Calculated properties

compound, symmetry, case, functional, phonon frequency at which cumulative κ_lat reaches 50% of the total [1/cm], phonon frequency at which cumulative κ_lat reaches 90% of the total [1/cm]
CaGe2N4Zn, I-4, at T = 600 K, DFT-r2SCAN, 68, 200